First-principles data

When Mo5N4 in P21/c, no. 14 is calculated with PET-MAD, harmonic, on a structure that the potential relaxed and DFT didn't, the edge ratio ν_high/ν_low of the lowest-lying vibrational band gap predicted by an ML potential (1 for a gapless spectrum) is 1.25, the zero-point energy from a machine-learned potential is 59.7 meV per atom and the vibrational entropy at 298 K from a machine-learning potential is 179.1 J/(mol K). When BaS5SnSr3 in P1, no. 1 is calculated with a learned potential, harmonic, on a structure that the potential relaxed and DFT didn't, the edge ratio ν_high/ν_low of the lowest-lying vibrational band gap predicted by an ML potential (1 for a gapless spectrum) is 1, the zero-point energy from a machine-learned potential is 28.2 meV per atom and the vibrational entropy at 298 K from a machine-learning potential is 363 J/(mol K). We ran PET-MAD, harmonic, on a structure that the potential relaxed and DFT didn't on Sb2SrTe4 in Pnma, no. 62 and found that its edge ratio ν_high/ν_low of the lowest-lying vibrational band gap predicted by an ML potential (1 for a gapless spectrum) is 1, its zero-point energy from a machine-learned potential is 15.6 meV per atom and its vibrational entropy at 298 K from a machine-learning potential is 353.5 J/(mol K). We ran PET-MAD, harmonic, on a structure that the potential relaxed and DFT didn't on Bi2ZnZrO6 in P21/c and found that its edge ratio ν_high/ν_low of the lowest-lying vibrational band gap predicted by an ML potential (1 for a gapless spectrum) is 1, its zero-point energy from a machine-learned potential is 50.4 meV per atom and its vibrational entropy at 298 K from a machine-learning potential is 259 J/(mol K). When O4RuTl in P21/c, no. 14 is calculated with PET-OMat, harmonic, on a structure that the potential relaxed and DFT didn't, the edge ratio ν_high/ν_low of the lowest-lying vibrational band gap predicted by an ML potential (1 for a gapless spectrum) is 1.05, the zero-point energy from a machine-learned potential is 57.8 meV per atom and the vibrational entropy at 298 K from a machine-learning potential is 138.0 J/(mol K). We ran a learned potential, harmonic, on a structure that the potential relaxed and DFT didn't on GeSc2Te4 in R-3m, no. 166 and found that its edge ratio ν_high/ν_low of the lowest-lying vibrational band gap predicted by an ML potential (1 for a gapless spectrum) is 1, its zero-point energy from a machine-learned potential is 22.8 meV per atom and its vibrational entropy at 298 K from a machine-learning potential is 292.6 J/(mol K). We ran PET-MAD, harmonic, on a structure that the potential relaxed and DFT didn't on Ca3O5Zr in C2/m, no. 12 and found that its edge ratio ν_high/ν_low of the lowest-lying vibrational band gap predicted by an ML potential (1 for a gapless spectrum) is 1, its zero-point energy from a machine-learned potential is 59.2 meV per atom and its vibrational entropy at 298 K from a machine-learning potential is 176.4 J/(mol K). We ran PET-MAD, harmonic, on a structure that the potential relaxed and DFT didn't on O5Pb3Zr in P21/c, no. 14 and found that its edge ratio ν_high/ν_low of the lowest-lying vibrational band gap predicted by an ML potential (1 for a gapless spectrum) is 1, its zero-point energy from a machine-learned potential is 50.9 meV per atom and its vibrational entropy at 298 K from a machine-learning potential is 244.8 J/(mol K). We ran PET-OMat, harmonic, on a structure that the potential relaxed and DFT didn't on CuSrTi in I4/mmm, no. 139 and found that its edge ratio ν_high/ν_low of the lowest-lying vibrational band gap predicted by an ML potential (1 for a gapless spectrum) is 1, its zero-point energy from a machine-learned potential is 26.0 meV per atom and its vibrational entropy at 298 K from a machine-learning potential is 117.9 J/(mol K). We ran a learned potential, harmonic, on a structure that the potential relaxed and DFT didn't on Al15FeO32Sn8 in P1, no. 1 and found that its edge ratio ν_high/ν_low of the lowest-lying vibrational band gap predicted by an ML potential (1 for a gapless spectrum) is 1.02, its zero-point energy from a machine-learned potential is 78.3 meV per atom and its vibrational entropy at 298 K from a machine-learning potential is 1025 J/(mol K). When BaCo2N2 in I4/mcm, no. 140 is calculated with a learned potential, harmonic, on a structure that the potential relaxed and DFT didn't, the edge ratio ν_high/ν_low of the lowest-lying vibrational band gap predicted by an ML potential (1 for a gapless spectrum) is 1.1, the zero-point energy from a machine-learned potential is 59.3 meV per atom and the vibrational entropy at 298 K from a machine-learning potential is 131.0 J/(mol K). When Si2BP in I-42d is calculated with a learned potential, harmonic, on a structure that the potential relaxed and DFT didn't, the edge ratio ν_high/ν_low of the lowest-lying vibrational band gap predicted by an ML potential (1 for a gapless spectrum) is 1.3, the zero-point energy from a machine-learned potential is 80.8 meV per atom and the vibrational entropy at 298 K from a machine-learning potential is 56.4 J/(mol K). When CoHf2Se6 in P-3m1, no. 164 is calculated with PET-MAD, harmonic, on a structure that the potential relaxed and DFT didn't, the edge ratio ν_high/ν_low of the lowest-lying vibrational band gap predicted by an ML potential (1 for a gapless spectrum) is 1, the zero-point energy from a machine-learned potential is 27.3 meV per atom and the vibrational entropy at 298 K from a machine-learning potential is 332.1 J/(mol K). When Ca2FGa2N2Na in I4/mmm, no. 139 is calculated with a learned potential, harmonic, on a structure that the potential relaxed and DFT didn't, the edge ratio ν_high/ν_low of the lowest-lying vibrational band gap predicted by an ML potential (1 for a gapless spectrum) is 1.07, the zero-point energy from a machine-learned potential is 47.3 meV per atom and the vibrational entropy at 298 K from a machine-learning potential is 206.4 J/(mol K). We ran PET-MAD, harmonic, on a structure that the potential relaxed and DFT didn't on NiPtS2 in Pmna and found that its edge ratio ν_high/ν_low of the lowest-lying vibrational band gap predicted by an ML potential (1 for a gapless spectrum) is 1.18, its zero-point energy from a machine-learned potential is 46.5 meV per atom and its vibrational entropy at 298 K from a machine-learning potential is 107.6 J/(mol K). When Pd8Si in Cmcm, no. 63 is calculated with PET-MAD, harmonic, on a structure that the potential relaxed and DFT didn't, the edge ratio ν_high/ν_low of the lowest-lying vibrational band gap predicted by an ML potential (1 for a gapless spectrum) is 1.05, the zero-point energy from a machine-learned potential is 28.7 meV per atom and the vibrational entropy at 298 K from a machine-learning potential is 320.4 J/(mol K).